First-principles data

We ran r²SCAN on HfTiInAl in P4mm and found that its shear modulus is 63.4 GPa, its Young's modulus is 160 GPa, its Poisson's ratio is 0.26, its ρ is 8.15 g cm⁻³, its bulk modulus of elasticity is 109 GPa and its universal anisotropy index A^U is 0.39.
When ScNb2Zn6 in P6/mmm is calculated with r²SCAN, the shear modulus is 82.9 GPa, the Young's modulus is 204 GPa, the Poisson's ratio is 0.23, the ρ is 7.32 g cm⁻³, the bulk modulus of elasticity is 125 GPa and the universal anisotropy index A^U is 0.03.
When FeV2O4 in Fd-3m is calculated with r²SCAN+U+rVV10, the shear modulus is 53 GPa and the Young's modulus is 144 GPa.
When KIr3O6 in Cmcm is calculated with r²SCAN, the shear modulus is 29 GPa and the Young's modulus is 76 GPa.